DFT results

olivine-type Ca<sub>2</sub>SiSe<sub>4</sub>, H in an interstitial position, optimal growth conditions for forming the defect by r2SCAN+rVV10 with HSE06 band edges -> formation energy with Fermi level at valence band top (charge +1) 0.12 eV, formation energy with Fermi level at valence band top (charge 0) 2.35 eV, formation energy with Fermi level at valence band top (charge -1) 3.73 eV